* Mg2O8Sn3 (C2/m, No. 12): PBEsol unit cell volume (Z = 2) 325.3 Å³
* inverse spinel cobalt gallate (Imma, No. 74): r2SCANh volume of the conventional unit cell (Z = 4) 283.9 Å³, volume per atom 10.14 Å³
* Li8Sb (P-3m1, No. 164): r2SCAN unit-cell volume 168.8 Å³, number of formula units Z 1
* Co5CuPt2 (Cmmm, No. 65): PBEsol unit-cell volume (16 atoms) 188.9 Å³
* CaLi2Pb2Y (P-3m1, No. 164): PBEsol unit cell volume (6 atoms) 145.8 Å³, volume per atom 24.30 Å³
* Ca2Se4Ti (C2/m, No. 12): r2SCAN conventional cell volume 1438 Å³, number of atoms in the cell 56
* As2La3P (P-3m1, No. 164): vdW-DF3-opt2 unit-cell volume (Z = 1) 171.1 Å³
* L21 GaMn2V: BLYP volume of the conventional unit cell 204.3 Å³, number of atoms in the cell 16, volume per atom 12.77 Å³
* HfCu2Zn2 (Pmmn): r2SCAN unit-cell volume (Z = 2) 145.7 Å³
* NbAlB (Cmcm): PBE unit-cell volume 153.2 Å³, number of atoms in the cell 12
* Al2FeIr2NiZr2 (P-4m2, No. 115): PET-OMat-S (machine-learned potential) volume of the conventional unit cell (Z = 1) 121.4 Å³
* Pt2SnTm (P63/mmc, No. 194): r2SCAN unit-cell volume (Z = 2) 157.5 Å³